crystal	space group	case	experiment	method	remark	result
omega-phase titanium	-	+0.75% [0001] uniaxial strain	unstrained Ti (α, hexagonal, P63/mmc): density 4.5 g/cm³; unstrained Ti (ω, hP2, P6/mmm): a = 4.625, c = 2.813 Å (metastable, decompressed)	DFT (r2SCAN)	-	a-axis lattice constant 4.562 Å; lattice constant c 2.846 Å; density 4.649 g/cm^3; mean distance to the closest neighbouring atom 2.704 Å; shortest center-to-vertex distance in the Ti coordination polyhedron 2.634 Å; longest Ti bond length in the first coordination shell 2.994 Å
Na3Np3GeS8	R-3m	-	-	r2SCAN shifted to the HSE06 gap	-	refractive index perpendicular to the c axis at 589 nm 2.38; c-axis refractive index at 589 nm 2.35
TaAu$_4$	I4/m, #87	-	-	hybrid DFT (HSE06)	without LO-TO splitting	highest optical phonon frequency at Γ 147 cm^-1
hexagonal GST	P-3m1, #164	-	bulk modulus 44 GPa (trigonal, Birch-Murnaghan fit)	r2SCAN+D4	-	K$_0$ 34 GPa